Calculated properties

Formula  Space group  System  Functional  Remark  Result
B2PSb  R3m  +1.5% uniaxial strain along [0001], other dimensions held  DFT-PBEsol  -  strain-induced change in total energy 3.161 meV atom⁻¹; uniaxial stress σ (positive in tension) 4.617 GPa
Ga4Te3Se  P3m1  +2.25% shear strain between [0001] and [11-20]  MACE-MPA-0+D3(BJ) (machine-learned potential)  -  strain-induced change in total energy 0.621 meV atom⁻¹; shear stress σ_s 0.302 GPa
B2 CoFe  Pm-3m  biaxial ε_∥ = +1.2%, (110) plane  MEAM (force field)  -  strain-induced change in total energy 4.296 meV atom⁻¹; average in-plane stress (tensile positive) 4.778 GPa
MgHgZn2Te4  Amm2  +2% biaxial strain in the (010) plane  DFT-PBEsol  -  strain-induced change in total energy 5.793 meV atom⁻¹; average in-plane stress (tensile positive) 1.552 GPa
rubidium gold hydride (Rb2AuH5)  I4mm  biaxial ε_∥ = +3.6%, (001) plane  PET-MAD-S 1.6+D3(BJ) (machine-learned potential)  -  strain-induced change in total energy 3.773 meV atom⁻¹; average in-plane stress (tensile positive) 0.928 GPa
cadmium mercury zinc telluride (CdHg3Zn3Te7)  R3m  biaxial ε_∥ = +1.2%, (0001) plane  SevenNet-l3i5 (machine-learned potential)  -  strain-induced change in total energy 2.098 meV atom⁻¹; average in-plane stress (tensile positive) 0.822 GPa
B2 CoGa  Pm-3m  +1% axial strain in the [001] direction  PET-OMAD-S (machine-learned potential)  -  strain-induced change in total energy 0.221 meV atom⁻¹; uniaxial stress σ (positive in tension) 0.499 GPa
ordered Mg0.5Zn0.5S  P-4m2  +2% biaxial strain in (001), no Poisson relaxation  PET-OMat-S (machine-learned potential)  -  strain-induced change in total energy 6.843 meV atom⁻¹; average in-plane stress (tensile positive) 2.440 GPa
ZrSn2S4Se2  Cm  +1.5% biaxial strain in (010), no Poisson relaxation  DFT (LDA)  -  strain-induced change in total energy 2.612 meV atom⁻¹; average in-plane stress (tensile positive) 1.166 GPa
As2Se3  -  atomically thin sheet, biaxially strained in plane by -1.2%  MACE-MPA-0 (machine-learned potential)  -  strain-induced change in total energy 1.443 meV atom⁻¹; mean in-plane 2D stress (positive = tensile) -0.530 N/m
neptunium silicide (NpSi2)  C2/c  biaxial ε_∥ = +4.5%, (001) plane  DFT-PBEsol  doubtful  strain-induced change in total energy 40.69 meV atom⁻¹
MgO2  Pa-3  -1.5% biaxial strain in the (001) plane  DFT (r2SCAN)  -  strain-induced change in total energy 4.142 meV atom⁻¹; average in-plane stress (tensile positive) -4.821 GPa